| crystal | space group | observed | method | remark | E_f [eV/atom] |
|---|---|---|---|---|---|
| Cr3 Ti4 | I4/mmm, #139 | - | GGA-PBEsol | - | 0.06 |
| Ca1 Cu1 Ir1 O5 | P-1, #2 | - | r2SCAN+U | - | -1.46 |
| PbS | Pnma | PbS (Fm-3m): formation enthalpy -100.4 kJ/mol, or -0.5203 eV/atom (298 K) | r2SCAN+rVV10 | - | -0.66 |
| SOF2 | Pmn21 | - | r2SCAN+rVV10 | - | -1.64 |
| Br6 Cd1 In1 Np1 | P-31c, #163 | - | r2SCAN+U | - | -1.36 |
| Au1 Cu1 O6 V2 | R3, #146 | - | BLYP | - | -1.72 |
| Pt3Au7 | Amm2 | - | optPBE-vdW | doubtful: it includes the strain energy of another functional's geometry | 0.08 |
| B2 Ca1 Ni1 Ru1 | I-4m2, #119 | - | r²SCAN | - | -0.46 |
| H1 In1 Se1 | P-1, #2 | - | DFT-LDA | doubtful: it includes the strain energy of another functional's geometry | -0.31 |
| CaAlPO | Pmc21 | - | r²SCAN | - | -2.06 |
| Ca1 Ni1 Si2 | P63/mmc, #194 | - | r²SCAN | - | -0.60 |
| Co5 Fe3 Li8 O16 | P2/m, #10 | - | r2SCAN+U | - | -1.75 |
| PtHg | P4/mmm | - | AM05 | - | -0.02 |
| Eu1 La1 Pd2 Sb2 | P-3m1, #164 | - | HSE | - | -1.25 |
| At1 Br3 Hf4 N4 | Fmm2, #42 | - | LAK | doubtful: it includes the strain energy of another functional's geometry | -1.93 |
| Co3 Fe2 Pt1 | P-1, #2 | - | r²SCAN | - | -0.09 |
| YNi2Ga | P63/mmc | - | LAK | doubtful: it includes the strain energy of another functional's geometry | -0.47 |
| alpha-La2S3 | - | formation enthalpy -1287 kJ/mol (orthorhombic) | vdW-DF-cx | - | -2.31 |
| Mg2Zn3S4Se | I-4m2 | - | r²SCAN | - | -1.21 |
| Cd3 Na2 S6 | P-4m2, #115 | - | r2SCAN+rVV10 | - | -0.68 |
| C1 In1 Ir1 La2 | P4/mmm, #123 | - | r²SCAN | - | -0.55 |
| Se1 Sn1 | F-43m, #216 | Se1 Sn1 (Pnma): formation enthalpy -94.1 kJ/mol, or -0.488 eV/atom (298 K) | HSE | doubtful: it includes the strain energy of another functional's geometry | -0.12 |
| Hf1 S17 Th8 | C2/m, #12 | - | r²SCAN | - | -2.24 |
| Bi4 La1 O9 Sc1 | Cm, #8 | - | GGA-PBEsol | - | -1.96 |